formula & symmetry & case & functional & diffusion barrier [eV] \\
\hline
clinoenstatite (MgSiO3) & P21/c & Mg migration by the vacancy mechanism, charge: 2, path: the easiest & r2SCAN on a learned potential's paths & 1.29 \\